Calculated properties

fluorite-type nickel disilicide (NiSi2), uniaxial strain ε = +2% along [110] by PBEsol+DMFT => electronic heat capacity coefficient γ 2.127 mJ/(mol K²)
hexagonal nickel germanide (NiGe) [P6₃/mmc] by PBEsol+DMFT => electronic heat capacity coefficient γ 2.704 mJ/(mol K²)